Simulation summary

- Mo-Cr-Ni compound MoCrNi [Imma]: AM05 computed band gap 0.00 eV
- Ag2AlBO4 [I-4]: PBEsol+D3(BJ) computed band gap 0.80 eV
- Cd4TeSe3 [R3m]: HSE06 + spin-orbit coupling undoped conductivity over relaxation time (600 K) 0.0061 ×10¹⁸ per Ω m s, undoped conductivity over relaxation time (900 K) 0.077 ×10¹⁸ per Ω m s
- monoclinic HfO2 [P21/c], Ba on Hf's site next to Ba on Hf's site: DFT-HSE06 (remark: the host may rearrange around Ba_Hf(0)) binding energy (positive if they attract) (Ba_Hf(0) + Ba_Hf(0) → Ba_Hf–Ba_Hf(0)) 1.97 eV
- Ti-Nb-Ru compound Ti3NbRu4 [Pmmm]: DFT-r2SCAN field gradient Vzz (Nb) -1.20 ×10²¹ V/m², field gradient's asymmetry (Nb) 0.44, quadrupole coupling size (Nb) 9.32 MHz, highest NQR line (Nb) 1.53 MHz
- Ba-Mg-Pt-In compound BaMgPt2In [I-4m2]: PET-MAD-S 1.6 (machine-learned potential) lowest optical phonon at the zone centre (negative if imaginary) 82.93 cm⁻¹
- Hf-Rh-Ir compound Hf3RhIr2 [P4/mmm]: DFT-r2SCAN electrons per atom (filled shells, Hf 5d) 2.9, band centre from the Fermi level (filled shells, Hf 5d) -3.55 eV, electrons per atom (filled shells, Rh 4d) 8.3, band centre from the Fermi level (filled shells, Rh 4d) -3.36 eV, electrons per atom (filled shells, Ir 5d) 8.0, band centre from the Fermi level (filled shells, Ir 5d) -3.65 eV
- C4H7CdIN2OS2 [P21/c]: r2SCAN+rVV10 energy above hull 207 meV/atom, cohesive energy 4.08 eV/atom, density 2.69 g/cm³, formation energy with spin-orbit coupling -0.268 eV/atom
- magnesium nickel hydride MgNiH4 [I4/mcm]: DFT-r2SCAN formation energy -0.02 eV per atom
- ScMnGa [Imma]: DFT-r2SCAN volume 17.1 Å³ per atom
- thallium zinc vanadium fluoride Tl3Zn2VF9 [P-3m1]: r2SCAN+U shifted to the HSE06 gap computed onset above band gap 1.57 eV, onset of direct absorption at 10 per μm 5.50 eV, direct absorption at 589 nm 0.00 per μm, efficiency of an ideal solar cell 0.5 μm thick by direct absorption 1.6 %
- KCdNpCl6 [P-31c]: r2SCAN+rVV10 energy above hull 72 meV/atom, cohesive energy 3.73 eV/atom, density 3.64 g/cm³, formation energy with spin-orbit coupling -2.035 eV/atom
- silver magnesium rhodium fluoride AgMgRhF6 [P-31c], negative charge carriers (e⁻): HSE06 + spin-orbit coupling (remark: The electrons are so heavy that they may hop rather than move in bands, which the calculation assumes) Seebeck coefficient at 600 K (doping 1e+18 per cm³) -834 μV/K, Seebeck coefficient at 600 K (doping 1e+19 per cm³) -636 μV/K, Seebeck coefficient at 600 K (doping 1e+20 per cm³) -437 μV/K, Seebeck coefficient at 600 K (doping 1e+21 per cm³) -238 μV/K
- rubidium chromium sulfide RbCr3S5 [C2/m]: DFT-r2SCAN mean phonon frequency (Rb) 80 cm-1, mean phonon frequency (Cr) 229 cm-1, mean phonon frequency (S) 263 cm-1
- Ga2TiO5 [Cmcm]: DFT-r2SCAN formation energy -2.51 eV per atom
- dicalcium nitride hydride [Fd-3m], negative charge carriers (e⁻): HSE06 + spin-orbit coupling highest power factor over relaxation time (300 K) 4.9 ×10¹⁰ W/(m K² s), highest power factor over relaxation time (600 K) 16 ×10¹⁰ W/(m K² s), highest power factor over relaxation time (900 K) 27 ×10¹⁰ W/(m K² s)